DFT results

Crystal  Symmetry  System  Method  Result
ScGaCr2O6  R3  at 300 K  r2SCAN+U  50% thermal conductivity accumulation frequency at 100 nm grain size 122 1/cm; 90% thermal conductivity accumulation frequency at 100 nm grain size 279 1/cm
Rb$_2$TlAs$_2$Cl$_9$  P$\bar{3}$m1  -  r2SCAN+rVV10  density ρ 3.67 g/cm^3; decomposition energy ΔE$_d$ (compound minus competing phases) 1 meV atom⁻¹; E$_{coh}$ per atom 2.95 eV atom⁻¹
SrPtZn11  C2/m  -  r2SCAN  ε″ (interband, 3 eV) 12; ε″ (interband, 5 eV) 4.9
LBO (LiB$_3$O$_5$)  -  -  r2SCAN  largest linear electro-optic coefficient 0.51 pm/V; max. electro-optic FOM (n³r) 2.15 pm/V; max. EO figure of merit n³r/ε$_r$ (ε$_r$ parallel to the field) 0.41 pm/V